Calculated properties

| compound | symmetry | theory | result |
|---|---|---|---|
| Fe2PtAl | P4/mmm | r2SCAN | magnetic moment 1.4 μB/atom |
| La4CoCu | P21/m, no. 11 | r2SCAN | plasma frequency ω_p 2.63 eV; RMS Fermi velocity 2.73 ×10⁵ m/s; ρλ 21.1 ×10⁻¹⁶ Ω m²; ħω_p,min 2.32 eV; largest intraband plasma frequency 3.12 eV; ρλ product along the best axis 15.3 ×10⁻¹⁶ Ω m² |